crystal; space group; theory; S_vib at 50 K [J/(mol K)]; S_vib at 100 K [J/(mol K)]; S_vib at 200 K [J/(mol K)]; S_vib at 298 K [J/(mol K)]; S_vib at 600 K [J/(mol K)]; S_vib at 1000 K [J/(mol K)]
BiAgSrBa; F-43m; r2SCAN+rVV10; 54.0; 111.2; 177.2; 216.4; 285.6; 336.4